First-principles data

| Compound | Theory | Remark | Unrelaxed work of adhesion [J/m2] | Interface distance d [Å] | Contact work function [eV] | ΔE<sub>vac</sub> on adding the sheet [eV] |
|---|---|---|---|---|---|---|
| Ga(010)/1L SnS junction | r²SCAN+rVV10 | the sheet didn't stay whole | 0.966 | 2.639 | 4.860 | -0.792 |
| monolayer SnSe2 on Tl(0001) | r²SCAN+rVV10 | - | 0.752 | 2.72 | 3.70 | 1.37 |
| HfN(100)/1L α-In<sub>2</sub>Se<sub>3</sub> (octahedral In down) junction | r²SCAN+rVV10 | the sheet didn't stay whole | 2.65 | 2.65 | 2.30 | 1.64 |
| CoSi<sub>2</sub>(110)/1L GeS junction | r²SCAN+rVV10 | the sheet didn't stay whole | 1.876 | 2.251 | 4.985 | -0.251 |
| Zr(0001)/1L h-BN junction | r²SCAN+rVV10 | - | 1.440 | 2.357 | 4.318 | -1.201 |
| NbSe<sub>2</sub>/1L GeS junction | r²SCAN+rVV10 | - | 0.327 | 3.17 | 5.748 | -0.420 |
| monolayer h-BN on Au(100) | r²SCAN+rVV10 | - | 0.451 | 3.214 | 5.120 | -0.778 |
| monolayer PbI2 on NbS2 | r²SCAN+rVV10 | - | 0.209 | 3.42 | 6.295 | -0.232 |
| In(101)/1L ZrSe<sub>3</sub> junction | r²SCAN+rVV10 | the sheet didn't stay whole | 1.02 | 2.93 | 3.94 | 1.02 |
| Tl(0001)/1L InSe junction | r²SCAN+rVV10 | - | 0.399 | 3.14 | 3.61 | 0.576 |
| NiSi<sub>2</sub>(111)/1L ZrNCl junction | r²SCAN+rVV10 | - | 0.264 | 3.31 | 4.57 | 0.221 |